Calculated properties

Formula, Symmetry, Theory, Remark, Result
Nb2Se3Te, P-6m2, r2SCAN+D3(BJ), -, cell volume 280.6 Å³; number of formula units Z 2
Na2SnCl6, Fm-3m, WC, -, cell volume (Z = 4) 909.6 Å³
BaZnS2O8, P-3, DFT-r2SCAN, -, cell volume 160.0 Å³; number of atoms in the cell 12
SnPbS2, P4/mmm, SCAN, -, cell volume 101.6 Å³; number of atoms in the cell 4; volume per atom 25.39 Å³
CoTi3Hf3SeS, P-6, DFT-PBEsol, -, cell volume 143.2 Å³; number of atoms in the cell 9; volume per atom 15.91 Å³
BaAg2Te2, I4/mmm, DFT-r2SCAN, -, cell volume (10 atoms) 296.0 Å³
GaAlIn4As4Sb2, C2, DFT-PBEsol, -, cell volume 678.4 Å³; number of formula units Z 2; volume per atom 28.27 Å³
Au3Cr, Pm-3m, SevenNet-l3i5 (machine-learned potential), -, cell volume (Z = 1) 70.25 Å³
NiZrSb, P63mc, DFT-r2SCAN, -, cell volume 110.2 Å³; number of formula units Z 2; volume per atom 18.37 Å³
Al3La4O10, I4/mmm, DFT-r2SCAN, -, cell volume (34 atoms) 396.1 Å³
RuMg7Tb2, P4/mmm, DFT-PBEsol, -, cell volume 229.5 Å³; number of atoms in the cell 10
Th3Sb2Te, I4/mmm, r2SCAN+rVV10, -, cell volume 381.1 Å³; number of formula units Z 2
Co20MoTa2B6, Fm-3m, DFT-r2SCAN, -, cell volume 1157 Å³; number of atoms in the cell 116
Mo3WS8, Pmm2, GFN1-xTB (tight binding), doubtful: it relaxed to a cell whose proportions differ from the given one's by over 8%, cell volume (12 atoms) 210.9 Å³; volume per atom 17.57 Å³
NiMnLaP2, P4/nmm, r2SCAN+rVV10, -, cell volume 171.8 Å³; number of atoms in the cell 10
Sn2HgCaLi4, R-3m, DFT-PBE, -, cell volume (hexagonal axes) 504.3 Å³; number of formula units Z 3; volume per atom 21.01 Å³